Within r²SCAN+U, CrFeLi₂O₄ (R3̄m) is found to have a volume of 8.9 Å³ per atom.